crystal & case & theory & Seebeck coefficient at 900 K and a carrier concentration of 1e+18 cm⁻³ [μV/K] & Seebeck coefficient at 900 K and a carrier concentration of 1e+19 cm⁻³ [μV/K] & Seebeck coefficient at 900 K and a carrier concentration of 1e+20 cm⁻³ [μV/K] & Seebeck coefficient at 900 K and a carrier concentration of 1e+21 cm⁻³ [μV/K] \\
\hline
double perovskite Ba₂ScSbO₆ & valence-band holes & HSE06+SOC & 841 & 643 & 445 & 247 \\